First-principles data

With r2SCAN+rVV10, we obtain for the (110) Cd1 Hg2 S2 Se1 surface [Cmc21, orthorhombic] (top layer HgCdSeS, then Hg2S2, from the bulk band edges) a surface electron affinity of 5.51 eV.